First-principles data

Ba2CoSn (R3m)
functional: r2SCAN meta-GGA
lowest zone-centre optic mode frequency (negative when imaginary): 56.46 cm⁻¹